DFT results

Ba8IrAg2 [C2/m]; r2SCAN+rVV10; Fermi-level DOS including spin-orbit effects: 0.69 per eV per atom
TiTa2Mn [P4/mmm]; r2SCAN meta-GGA; Fermi-level DOS including spin-orbit effects: 0.90 per eV per atom; cohesive energy per atom with spin-orbit coupling (SOC): 5.74 eV atom⁻¹